Simulation summary

According to r2SCAN+U, URb$_{2}$I$_{6}$ [No. 14] has a formation energy relative to the convex hull of 0.0 meV atom⁻¹ and a mass density of 4.50 g cm⁻³.
According to r2SCAN+rVV10, LuLi$_{3}$Br$_{6}$ [No. 15] has a formation energy relative to the convex hull of 3 meV atom⁻¹, a crystal binding energy relative to isolated atoms of 3.70 eV atom⁻¹ and a mass density of 4.49 g cm⁻³.
At the r2SCAN+rVV10 level, Eu$_{2}$SeBr$_{2}$ [No. 164] shows a formation energy relative to the convex hull of 44 meV atom⁻¹, a crystal binding energy relative to isolated atoms of 4.39 eV atom⁻¹ and a mass density of 5.61 g cm⁻³.
According to r2SCAN+rVV10, C$_{6}$H$_{6}$NBr [No. 11] has a formation energy relative to the convex hull of 280 meV atom⁻¹, a crystal binding energy relative to isolated atoms of 4.78 eV atom⁻¹ and a mass density of 1.88 g cm⁻³.
According to DFT (r2SCAN), GaCaO$_{2}$Br [No. 12] has a formation energy relative to the convex hull of 0.0 meV atom⁻¹, a crystal binding energy relative to isolated atoms of 4.81 eV atom⁻¹ and a mass density of 4.32 g cm⁻³.
According to r2SCAN+rVV10, Cs2RuBr6 [Fm-3m] has a formation energy relative to the convex hull of 0.0 meV atom⁻¹, a crystal binding energy relative to isolated atoms of 3.12 eV atom⁻¹ and a mass density of 4.76 g cm⁻³.
According to DFT (r2SCAN), PtCuTeO$_{6}$ [No. 15] has a formation energy relative to the convex hull of 22 meV atom⁻¹, a crystal binding energy relative to isolated atoms of 4.01 eV atom⁻¹, a mass density of 7.87 g cm⁻³ and a SOC-corrected formation energy of -0.802 eV atom⁻¹.
At the r2SCAN+U+rVV10 level, RbNiInCl6 [P312] shows a formation energy relative to the convex hull of 25 meV atom⁻¹ and a mass density of 3.05 g cm⁻³.
At the DFT (r2SCAN) level, Cs2AlHF4 [P4/mmm] shows a formation energy relative to the convex hull of 34 meV atom⁻¹, a crystal binding energy relative to isolated atoms of 4.20 eV atom⁻¹ and a mass density of 3.71 g cm⁻³.
According to r2SCAN+rVV10, RbTlSnTe2 [C2/m] has a formation energy relative to the convex hull of 83 meV atom⁻¹, a crystal binding energy relative to isolated atoms of 2.88 eV atom⁻¹, a mass density of 5.59 g cm⁻³ and a SOC-corrected formation energy of -0.526 eV atom⁻¹.
At the DFT (r2SCAN) level, Li$_{2}$ClF [No. 129] shows a formation energy relative to the convex hull of 28 meV atom⁻¹, a crystal binding energy relative to isolated atoms of 3.93 eV atom⁻¹ and a mass density of 2.23 g cm⁻³.
According to r2SCAN+U, KLaMnWO6 [P21] has a formation energy relative to the convex hull of 0.0 meV atom⁻¹ and a mass density of 6.52 g cm⁻³.
According to DFT (r2SCAN), Zr$_{2}$N$_{2}$Se [No. 71] has a formation energy relative to the convex hull of 53 meV atom⁻¹, a crystal binding energy relative to isolated atoms of 6.54 eV atom⁻¹ and a mass density of 5.34 g cm⁻³.
At the r2SCAN+U level, FrMoS$_{2}$O$_{8}$ [No. 147] shows a formation energy relative to the convex hull of 0.0 meV atom⁻¹, a mass density of 4.31 g cm⁻³ and a SOC-corrected formation energy of -1.854 eV atom⁻¹.
According to DFT (r2SCAN), SrAgAsO4 [Cmcm] has a formation energy relative to the convex hull of 37 meV atom⁻¹, a crystal binding energy relative to isolated atoms of 4.51 eV atom⁻¹ and a mass density of 5.22 g cm⁻³.
At the r2SCAN+rVV10 level, ThCu$_{2}$RbCl$_{8}$ [No. 2] shows a formation energy relative to the convex hull of 100 meV atom⁻¹, a crystal binding energy relative to isolated atoms of 3.86 eV atom⁻¹, a mass density of 3.65 g cm⁻³ and a SOC-corrected formation energy of -1.702 eV atom⁻¹.
According to r2SCAN+rVV10, C$_{14}$H$_{8}$N$_{6}$O$_{4}$Pb [No. 18] has a formation energy relative to the convex hull of 237 meV atom⁻¹, a crystal binding energy relative to isolated atoms of 5.35 eV atom⁻¹, a mass density of 2.75 g cm⁻³ and a SOC-corrected formation energy of -0.194 eV atom⁻¹.
At the r2SCAN+U+rVV10 level, C$_{20}$H$_{28}$MnNa$_{2}$O$_{26}$ [No. 12] shows a formation energy relative to the convex hull of 91 meV atom⁻¹ and a mass density of 1.82 g cm⁻³.
According to DFT (r2SCAN), Ga$_{5}$Rb$_{8}$H$_{15}$ [No. 203] has a formation energy relative to the convex hull of 9 meV atom⁻¹, a crystal binding energy relative to isolated atoms of 2.25 eV atom⁻¹ and a mass density of 3.01 g cm⁻³.
At the DFT (r2SCAN) level, RhCaF$_{6}$ [No. 12] shows a formation energy relative to the convex hull of 7 meV atom⁻¹, a crystal binding energy relative to isolated atoms of 4.26 eV atom⁻¹ and a mass density of 3.31 g cm⁻³.
At the r2SCAN+rVV10 level, Al5Sb3Te3 [Pmm2] shows a formation energy relative to the convex hull of 7 meV atom⁻¹, a crystal binding energy relative to isolated atoms of 3.51 eV atom⁻¹, a mass density of 4.36 g cm⁻³ and a SOC-corrected formation energy of -0.356 eV atom⁻¹.
According to DFT (r2SCAN), NpRh$_{3}$K$_{3}$S$_{8}$ [No. 166] has a formation energy relative to the convex hull of 47 meV atom⁻¹, a crystal binding energy relative to isolated atoms of 4.25 eV atom⁻¹, a mass density of 4.66 g cm⁻³ and a SOC-corrected formation energy of -1.138 eV atom⁻¹.
According to DFT (r2SCAN), TaPb$_{2}$TlO$_{6}$ [No. 12] has a formation energy relative to the convex hull of 65 meV atom⁻¹, a crystal binding energy relative to isolated atoms of 5.05 eV atom⁻¹, a mass density of 10.42 g cm⁻³ and a SOC-corrected formation energy of -1.698 eV atom⁻¹.
According to r2SCAN+rVV10, HfS$_{2}$Cl$_{2}$ [No. 12] has a formation energy relative to the convex hull of 12 meV atom⁻¹, a crystal binding energy relative to isolated atoms of 4.72 eV atom⁻¹, a mass density of 4.54 g cm⁻³ and a SOC-corrected formation energy of -1.626 eV atom⁻¹.